Simulation summary

Crystal  Space group  Case  Method  Remark  Result
Rh7Ir3  C2/m  -  r2SCAN  -  C46 1.3 GPa
BaSr3Bi2O  I4mm  300 K  r²SCAN+rVV10  -  median speed of heat-carrying phonons along the highest-κ direction 1.4 km s⁻¹; median phonon lifetime (heat-carrying modes, κ_max direction) 12 ps
CaCdOSe  P63mc  -  PBEsol  -  E_f -1.7 eV/atom
Hg2CdZnSeS3  Pmm2  -  r²SCAN+rVV10  -  mean atomic volume 25 Å^3/atom
Ti6ZnSn  Pm-3  -  rVV10  -  E_f -0.2 eV/atom
CrP4O11  P21/c  -  HSE06  -  computed direct gap Eg^dir 3.98 eV
film of Os(10-11) [P63/mmc] on AlInN2(010) [Pmc21] [wurtzite (10-10)]  -  -  r²SCAN+rVV10  this method failed a lab check: work of separation  separation work 2.82 J m-2
Sr2RhAu3Sn4  P-4m2  -  r2SCAN  -  electron occupation of the 5p subshell per tin atom 3.1; barycentre of the filled part of the Sn 5p band referenced to the Fermi energy -3.11 eV
Cr3Ni12Al  P4/mmm  -  r2SCAN  -  shortest Ni–Ni bond length 2.48 Å; nearest-neighbour Cr–Ni distance 2.49 Å; nearest-neighbour Ni–Al distance 2.49 Å
ThHf6ZrO16  P-42m  -  G0W0 with spin-orbit coupling  -  computed band gap 6.6 eV
BeZnSn2As4  I-4  Co on Sn's site  r²SCAN, against HSE06's band edges  -  energy of the defect's acceptor level (E_VBM = 0) 0.23 eV; trap depth of the deepest defect level, relative to the nearest band edge 0.57 eV
VCrB3(131) surface  Cmcm  B termination above CrB2  r2SCAN  -  work function Φ 4.8 eV